First-principles data

| compound | space group | theory | result |
|---|---|---|---|
| delafossite YCuO₂ | R-3m, rhombohedral | hybrid DFT (HSE06) | phonon mean free path at 50% cumulative lattice thermal conductivity at 300 K (BTE, HSE06) 188.6 nm; proportion of heat-carrying phonon scattering due to 4-phonon interactions at 300 K (Peierls-Boltzmann equation, HSE06 hybrid functional) 9.0 %; lattice thermal conductivity along the most conductive direction at 300 K from the Boltzmann transport equation with HSE06 36.74 W/m·K |
| monoclinic Rb₂InGe₄As₇ | Cm, monoclinic | hybrid DFT (HSE06) | phonon mean free path at 50% cumulative lattice thermal conductivity at 300 K (BTE, HSE06) 11.0 nm; orientation-averaged phonon thermal conductivity at 300 K excluding phonon-isotope scattering (BTE with the HSE06 hybrid functional) 1.29 W/m·K; proportion of heat-carrying phonon scattering due to 4-phonon interactions at 300 K (Peierls-Boltzmann equation, HSE06 hybrid functional) 17.0 % |